Ca4Se3S [P4/mmm], at 600 K; r2SCAN+rVV10; lattice thermal conductivity (a): 6.7 W/(m K); lattice thermal conductivity (b): 6.7 W/(m K); lattice thermal conductivity (c): 4.9 W/(m K)
rhombohedral CsPaS4Sc2 [R-3m]; GGA-PBEsol; shear modulus: 46 GPa; Young's modulus: 115 GPa
non-crystalline SiO2-Al2O3-CaO (molar ratio 59:20.5:20.5); r2SCAN+rVV10 (remark: a learned potential made the glass; this method failed its lab check; its conductivities tend to be low); Allen-Feldman thermal conductivity (100 K): 0.465 W/(m K); Allen-Feldman thermal conductivity (150 K): 0.656 W/(m K); Allen-Feldman thermal conductivity (200 K): 0.787 W/(m K); Allen-Feldman thermal conductivity (250 K): 0.881 W/(m K); Allen-Feldman thermal conductivity (400 K): 1.04 W/(m K); Allen-Feldman thermal conductivity (500 K): 1.10 W/(m K)
non-crystalline HfO2-PbO-SiO2 (molar ratio 83:12:5); r2SCAN+rVV10 (remark: a learned potential made the glass; this method failed its lab check; its conductivities tend to be low); Allen-Feldman thermal conductivity (100 K): 0.359 W/(m K); Allen-Feldman thermal conductivity (150 K): 0.491 W/(m K); Allen-Feldman thermal conductivity (200 K): 0.592 W/(m K); Allen-Feldman thermal conductivity (250 K): 0.667 W/(m K); Allen-Feldman thermal conductivity (400 K): 0.788 W/(m K); Allen-Feldman thermal conductivity (500 K): 0.826 W/(m K)
orthorhombic Br4CuFe [C222_1]; HSE; computed least direct gap: 2.02 eV
triclinic ClCsHORb [P1], +1.5% (001) biaxial strain; HISS (remark: doubtful: the cell may not be fully relaxed; without LO-TO splitting); top optical phonon: 3953 cm-1
Ba5RaAs3I3 [Cm]; GGA-PBEsol; volume: 40.8 Å³/atom
a-ZrO2 covered by largely disordered NbNi; r2SCAN with HSE06 band edges (remark: a learned potential made the glass; doubtful); hole barrier: 3.98 eV